Crystal; Symmetry; System; Functional; Remark; Result
Ba3V2S8; R-3m; -; HSEsol; -; total magnetic moment per atom 0.00 Bohr magnetons per atom
YZr2Fe9 intermetallic; R-3m, #166; -; DFT (r2SCAN); -; "average Bader charge of Y 1.63 e; average Bader charge of Zr 1.35 e; average Bader charge of Fe -0.48 e"
potassium thallium oxide (KTlO2); R-3m, #166; interstitial Tl; hybrid DFT (HSE06); -; "(+3/+1) defect level above the top of the valence band 1.54 eV; (+3/+1) defect level below the bottom of the conduction band 0.54 eV"
ScCdGa; P-6m2; -; DFT (PBEsol); -; lowest zone-center optical phonon frequency (negative if imaginary) 59.83 cm^-1
YScNi4 intermetallic; F-43m, #216; -; DFT (r2SCAN); -; "average Bader charge of Y 1.49 e; average Bader charge of Sc 1.48 e; average Bader charge of Ni -0.74 e"
potassium thallium mercury sulfide (KTlHgS2); P2/c, #13; -; r2SCAN+rVV10 shifted to the HSE06 gap; -; "calculated excess of the optical onset over the energy gap 0.44 eV; photon energy at which the direct absorption coefficient reaches 10 μm⁻¹ 3.02 eV; optical absorption coefficient for vertical transitions at a wavelength of 589 nm 0.11 per μm; maximum theoretical PV efficiency for a 0.5-micrometer-thick absorber (direct absorption only) 12.2 %"
B2 AuCd; Pm-3m; -; DFT (r2SCAN); -; "450 nm reflectance 84 %; 550 nm reflectance 83 %; 633 nm reflectance 77 %; 650 nm reflectance 76 %"
trigonal Cs2PtC2(10-10)/trigonal MgBe2N2(0001); -; -; r2SCAN+rVV10; -; "ideal work of separation 0.246 J m⁻²; closest atomic contact across the interface 3.39 angstrom; interface dipole potential -0.376 eV"
barium strontium ruthenium oxide (Ba2SrRuO6); I4/m, #87; -; DFT (r2SCAN); may be too low, without LO-TO splitting; highest phonon frequency ω_max 737 cm^-1
tetracyanoethylene; Pm-3m, #221; -; rVV10; -; B0 364 GPa
Zn2GaF8; P-1; -; r2SCAN+rVV10; -; "size of the Ga NMR quadrupolar coupling CQ 19.3 MHz; highest-frequency Ga NQR line 9.64 MHz"
Mg3Pd6Ag2Au; C2/m; +1.6% biaxial strain in the (001) plane, other dimensions held; DFT (r2SCAN); -; "mean density of states in a window of roughly ±0.4 eV centred on EF 0.324 states/eV per atom; strain energy per atom 7.268 meV per atom; mean in-plane stress (negative in compression) 4.395 GPa"
barium zirconium oxide (Ba6ZrO8); Fm-3m, #225; -; DFT (r2SCAN); -; total magnetic moment per atom 0.00 Bohr magnetons per atom
CaPt2Al3; P6/mmm; -; DFT (r2SCAN); -; "lightness (L*) 86; CIELAB a* 2; b* 14; C*ab 15"
scandium aluminum nitride (ScAl7N8); Cm, #8; 300 K; DFT (r2SCAN); -; "cubic anharmonic force as a percentage of the harmonic force at classical thermal displacements 12; Γ_4ph as a percentage of Γ_total for heat-carrying phonons 2"
HZO; Pc, #7; Ta–Y defect pair (Ta_Hf–Y_Hf), ordered alloy phase; hybrid DFT (HSE06); shallow levels aren't counted; highest thermodynamically stable charge state 1 e